hybrid DFT (HSE06) run on MgFe3C (space group R-3m) finished: theoretical band gap = 0.00 eV
r2SCAN+rVV10 run on Pm-3m Ca3PN(110) on F-43m ZnS(110) finished: work of separation = 0.94 J/m², shortest distance across = 1.96 Å, interface dipole = -2.71 eV
PBEsol+DMFT run on Al3Co5 (space group No. 65) finished: largest lasting moment of a d shell in the paramagnet = 1.538 μB, largest instantaneous moment of a d shell = 1.834 μB, mass enhancement of the quasiparticles = 4.287
HSEsol run on AgSeO3 (space group No. 11) finished: volume = 12.0 Å³/atom
PBE0 run on wurtzite ZnO (space group P63mc), Ag on Zn's site next to a vacancy of O finished: binding energy (positive if they attract) (Ag_Zn(0) + v_O(+2) → Ag_Zn–v_O(+2)) = 0.85 eV, binding energy (positive if they attract) (Ag_Zn(-1) + v_O(+2) → Ag_Zn–v_O(+1)) = 1.75 eV, binding energy (positive if they attract) (Ag_Zn(-1) + v_O(0) → Ag_Zn–v_O(-1)) = 1.72 eV
DFT (r2SCAN) run on V5Rb3O14 (space group No. 157) finished: nearest neighbours (V–O) = 1.60 Å, nearest neighbours (Rb–O) = 2.94 Å
DFT (r2SCAN) run on BaRhCuSb2 (space group P4/nmm) finished: electrons per atom (filled shells, Ba 5p) = 6.0, band centre from the Fermi level (filled shells, Ba 5p) = -13.35 eV, electrons per atom (filled shells, Rh 4d) = 8.5, band centre from the Fermi level (filled shells, Rh 4d) = -2.44 eV, electrons per atom (filled shells, Cu 3d) = 9.8, band centre from the Fermi level (filled shells, Cu 3d) = -2.78 eV
vdW-DF3-opt2 run on yttrium aluminum garnet (YAG) finished: longitudinal speed of sound = 8.43 km/s, transverse speed of sound = 4.85 km/s, Debye temperature = 724 K; vs experiment: longitudinal speed of sound = 8.56 km/s (garnet), transverse speed of sound = 4.95 km/s, Debye temperature = 754 K (cubic, single crystal)
r2SCAN+rVV10 with HSE06 band edges run on Fm-3m Pd(110) on Pbcn BiVO4(010) (remark: this method failed a lab check: a barrier's change between two metals on one substrate) finished: electron barrier = 0.905 eV, hole barrier = 2.64 eV
hybrid DFT (HSE06) run on C49-TiSi2(021)/Si(110) interface with interstitial O, 1.19×10¹⁴ cm⁻² (remark: another sort of site lies lower; an idealized interface; the same calculation in r2SCAN failed its lab check) finished: electron barrier = 0.52 eV, hole barrier = 0.63 eV
r2SCAN+rVV10 run on amorphous Ta42Hf37Si21 oxide (remark: a learned potential made the glass) finished: density = 6.968 g/cm³, Young's modulus = 92.908 GPa, mean coordination of the cations = 5.419, mean bond length = 1.958 Å, formation energy = -3.230 eV/atom
HSE06 + spin-orbit coupling run on Cu2Al2Te3S (space group C2), holes finished: highest power factor over relaxation time (300 K) = 9.0 ×10¹⁰ W/(m K² s), highest power factor over relaxation time (600 K) = 30 ×10¹⁰ W/(m K² s), highest power factor over relaxation time (900 K) = 50 ×10¹⁰ W/(m K² s)
hybrid DFT (HSE06) run on AgAuSn8 (space group C222) finished: formation energy = 0.06 eV/atom
DFT (r2SCAN) run on CrMo2V2 (space group No. 63) finished: net magnetic moment = 0.05 μB/atom
r2SCAN+D3(BJ) run on CdSn2I6 (space group C2/m), sheet, 2 layers finished: cleavage energy = 0.18 J/m2
DFT (r2SCAN) run on Na2Te2O5 (space group C2/c) finished: electron mass (normal to the ab plane) = 0.95 m_e, electron mass (along a) = 1.9 m_e, electron mass (along b) = 4.3 m_e